First-principles data

| compound | symmetry | functional | result |
|---|---|---|---|
| SrInSi | P63/mmc | DFT-r2SCAN | field gradient Vzz (In) 4.80 ×10²¹ V/m²; field gradient's asymmetry (In) 0.00; quadrupole coupling size (In) 89.5 MHz; highest NQR line (In) 14.9 MHz; field gradient Vzz (Si) -0.87 ×10²¹ V/m²; field gradient's asymmetry (Si) 0.00 |
| Y2Sc4C3Bi3 | C2/c | DFT-r2SCAN | field gradient Vzz (Y) 0.83 ×10²¹ V/m²; field gradient's asymmetry (Y) 0.55 |